r2SCAN meta-GGA predicts that tetragonal K₃Nb(O₂)₄ in I4̄2m has a volume per atom of 15.0 A^3/atom.

r2SCAN meta-GGA predicts that orthorhombic CaIrInGa₂Al in Pmma has an a of 7.795 Å, a unit-cell edge length b of 4.180 Å, a lattice parameter c of 7.136 Å, a mass per unit volume of 7.335 g/cc, a mean nearest-neighbour distance of 2.640 Å and a closest atom–atom distance of 2.402 Å.

r2SCAN meta-GGA gives Va_{Sr}⁰ (next to 4 Ag and 3 Ga) in monoclinic Sr₂AgGa in P2₁/m (32-atom supercell) an average nearest-neighbor outward relaxation at the defect site of 0.053 Å and a maximum atomic displacement in the host lattice of 0.188 Å.

PET-OMat-S (machine-learned potential) gives tetragonal ZrTiPd in P4/nmm (remark: doubtful: it relaxed to a cell whose proportions differ from the given one's by over 8%) a softest optical mode frequency at q = 0 (negative if unstable) of 71.85 cm^-1.